1. BaZn<sub>2</sub> in C2/c, Zn 2p3/2 core level: HSE E<sub>B</sub> referred to the Fermi level 1018.56 eV
2. TiNbN<sub>2</sub> in P4/mmm, Nb 3d core level, reference: niobium, in space group 229: r²SCAN E<sub>B</sub> referred to the Fermi level 204.34 eV, XPS chemical shift 2.04 eV, core-level shift excluding final-state screening 2.20 eV, screening contribution to ΔE<sub>B</sub> -0.16 eV
3. Ru<sub>7</sub>B<sub>3</sub> in P6<sub>3</sub>mc, Ru 3d core level, reference: ruthenium, in space group 194: r²SCAN E<sub>B</sub> referred to the Fermi level 279.94 eV, XPS chemical shift -0.06 eV, core-level shift excluding final-state screening -0.02 eV, screening contribution to ΔE<sub>B</sub> -0.05 eV
4. Mg<sub>11</sub>Cu<sub>4</sub>In<sub>9</sub> in Cmmm, Cu 2p core level, reference: copper, in space group 225: r²SCAN E<sub>B</sub> referred to the Fermi level 933.40 eV, XPS chemical shift 0.70 eV, core-level shift excluding final-state screening 0.50 eV, screening contribution to ΔE<sub>B</sub> 0.20 eV
5. MgNi<sub>3</sub>B<sub>2</sub> in P6<sub>4</sub>22, Mg 2p core level, reference: magnesium, in space group 194: r²SCAN E<sub>B</sub> referred to the Fermi level 49.51 eV, XPS chemical shift 0.01 eV, core-level shift excluding final-state screening -0.51 eV, screening contribution to ΔE<sub>B</sub> 0.52 eV
6. Zr3O2 in R-3c, Zr 3d5/2 core level: HSE E<sub>B</sub> referred to the Fermi level 178.69 eV
7. W<sub>2</sub>CoB<sub>2</sub> in Immm, W 4f core level, reference: tungsten, in space group 229: r²SCAN E<sub>B</sub> referred to the Fermi level 31.59 eV, XPS chemical shift 0.19 eV, core-level shift excluding final-state screening 0.24 eV, screening contribution to ΔE<sub>B</sub> -0.05 eV
8. Ni2SnP in Pnma, Ni 2p core level, reference: NiAl, in space group 221: r²SCAN E<sub>B</sub> referred to the Fermi level 852.96 eV, XPS chemical shift 0.16 eV, core-level shift excluding final-state screening 0.23 eV, screening contribution to ΔE<sub>B</sub> -0.06 eV
9. SrRuO<sub>3</sub> (SRO) in I4/mcm, Sr 3d core level, reference: strontium, in space group 225: r²SCAN E<sub>B</sub> referred to the Fermi level 132.66 eV, XPS chemical shift -1.54 eV, core-level shift excluding final-state screening -2.70 eV, screening contribution to ΔE<sub>B</sub> 1.16 eV
10. D022 VPt<sub>3</sub> in I4/mmm, V 2p core level, reference: vanadium, in space group 229: r²SCAN E<sub>B</sub> referred to the Fermi level 512.26 eV, XPS chemical shift 0.16 eV, core-level shift excluding final-state screening 1.06 eV, screening contribution to ΔE<sub>B</sub> -0.91 eV
11. vanadium dioxide(M2) in C2/m, O 1s core level, reference: IrO2, in space group 136: r²SCAN E<sub>B</sub> referred to the Fermi level 528.87 eV, XPS chemical shift -1.13 eV, core-level shift excluding final-state screening -1.42 eV, screening contribution to ΔE<sub>B</sub> 0.29 eV